Au3CuV2 (Pm, no. 6)
functional: PET-OMat-S (machine-learned potential)
remark: doubtful
enthalpy of mixing ΔH_mix from the Cmcm end members VAu2 and VCu2: 6.433 meV per atom

Sr2Ni5Cu12 (R-3m)
functional: r²SCAN
largest site-resolved magnetic moment: 0.40 μB
magnetic polarization J: 0.05 T
absolute value of the spin polarization at EF: 9 %
FM stabilisation energy against the most favourable competing order: 7 meV per magnetic atom

AlAu3Y (P21/m, no. 11)
functional: r²SCAN
minimum gold–aluminum bond distance d_min: 2.54 Å
minimum yttrium–gold bond distance d_min: 3.04 Å

Zn4SnSe5 (Imm2, no. 44), ε_biax = -0.5% in the (001) plane
functional: PBEsol
wavenumber of the lowest-lying optical phonon at the Brillouin zone centre (negative if imaginary): 14.09 cm-1